1. Ni3Sb [Pm-3m]: PBEsol unit-cell volume 49.86 Å³, number of atoms in the cell 4
2. InGaPAs [P3m1]: PBE+D3(BJ) unit cell volume (4 atoms) 96.88 Å³, volume per atom 24.22 Å³
3. SnSi₂O₆ [C222]: PBE cell volume V 296.2 Å³, number of formula units Z 2
4. BiInP₂S₆ [R3]: r²SCAN unit cell volume (hexagonal axes, Z = 3) 800.7 Å³, volume per atom 26.69 Å³
5. Th-Hf compound Th₂Hf₃ [Pbcm]: r²SCAN cell volume V (Z = 8) 1061 Å³
6. ordered InSe₀.₂₅S₀.₇₅ [Pm]: vdW-DF-C09 unit cell volume 216.6 Å³, number of atoms in the cell 8, volume per atom 27.08 Å³
7. Zn4STe3 [P3m1]: PBEsol unit-cell volume (8 atoms) 205.4 Å³, volume per atom 25.68 Å³
8. ordered Hf₀.₅Zr₀.₅O₂ [I4̄m2]: PBEsol cell volume (12 atoms) 168.7 Å³
9. niobium: PBE unit cell volume (2 atoms) 36.40 Å³, volume per atom 18.20 Å³
10. MoWTi₂Si₂Ge₆ [C2]: r2SCAN+SOC unit cell volume (24 atoms) 361.1 Å³
11. Ta-Mo compound Ta₅Mo₂ [I4/mmm]: EAM (force field) unit cell volume (Z = 2) 241.5 Å³, volume per atom 17.25 Å³
12. fluorite-type nickel disilicide: r²SCAN unit cell volume 157.1 Å³, number of atoms in the cell 12, volume per atom 13.09 Å³
13. 1T-platinum diselenide: rev-vdW-DF2 cell volume V (Z = 1) 64.09 Å³
14. GaVS₂Se₂ [P4̄m2]: PBE+D3(BJ) unit-cell volume (Z = 1) 141.7 Å³
15. In₄CO₄ [Cmc2₁]: TPSS cell volume (36 atoms) 689.5 Å³, volume per atom 19.15 Å³
16. ordered Ga₀.₅Al₀.₅As [P3m1]: GFN1-xTB (tight binding) cell volume 91.21 Å³, number of atoms in the cell 4
17. Cd₄HgZnSe₆ (cadmium mercury zinc selenide) [P3m1]: r²SCAN cell volume V 334.7 Å³, number of formula units Z 1
18. Mo₄CdGeC₂ [Amm2]: PBEsol cell volume V 217.4 Å³, number of formula units Z 2
19. naquite (iron monosilicide): r²SCAN unit cell volume (Z = 4) 85.35 Å³, volume per atom 10.67 Å³
20. neodymium(III) telluride [Pnma]: rVV10 unit cell volume (Z = 4) 676.8 Å³
21. HfZrGe₂O₈ [Pmm2]: PBE+D3(BJ) conventional cell volume 128.0 Å³, number of formula units Z 1, volume per atom 10.67 Å³
22. La5NiTe2 [Pbam]: r²SCAN cell volume V 494.7 Å³, number of formula units Z 2, volume per atom 30.92 Å³
23. Nb-Co-Ir compound Nb₄Co₃Ir₅ [P2/m]: HSE06 (remark: doubtful) volume of the unit cell 179.2 Å³, number of atoms in the cell 12
24. Mg-Cu-Ag-In compound Mg₃CuAg₂In₃ [P6̄2m]: r²SCAN cell volume V (9 atoms) 175.4 Å³
25. HfSn₂Te₆ (hafnium tin telluride) [P3̄m1]: rVV10 cell volume (9 atoms) 294.8 Å³
26. PdAgCuS₄ (palladium silver copper sulfide) [Imma]: PET-MAD-S 1.6 (machine-learned potential) unit cell volume 522.1 Å³, number of atoms in the cell 28, volume per atom 18.65 Å³
27. TaCdI4 [C2/m]: vdW-DF-C09 (remark: doubtful: the cells may be in different spin or electronic states, so their differences needn't come from the stated change) volume of the unit cell 395.8 Å³, number of formula units Z 2
28. rubidium graphite [P6/mmm]: PET-MAD-S 1.6 (machine-learned potential) conventional cell volume 120.2 Å³, number of formula units Z 1, volume per atom 13.35 Å³
29. CdZnSnSb2Te [P3m1]: r2SCAN+rVV10 unit cell volume (Z = 1) 193.5 Å³
30. ordered Si₀.₅Ge₀.₅ [P6₃/mmc]: LDA cell volume V 68.84 Å³, number of atoms in the cell 4
31. Ti [Fm-3m]: PET-MAD-S 1.6 (machine-learned potential) unit-cell volume (4 atoms) 70.89 Å³
32. V-Fe-Ir-Ni compound VFeIrNi [Pmmm]: PBEsol (remark: doubtful) conventional cell volume (4 atoms) 47.80 Å³